| crystal | space group | system | theory | result |
|---|---|---|---|---|
| KBO2 | R-3c | at 300 K | r2SCAN | isochoric heat capacity 1.92 MJ/(m³ K) |
| BaPt(PO4)2 | C2/m | at 300 K | r2SCAN | isochoric heat capacity 2.03 MJ/(m³ K) |
| orthorhombic BBN | Cmc21 | at 300 K | r2SCAN | isochoric heat capacity 2.32 MJ/(m³ K); cubic forces at classical thermal displacements percent of harmonic 15 |
| CaCuP4O12 | C2/c | at 300 K | r2SCAN | isochoric heat capacity 2.09 MJ/(m³ K) |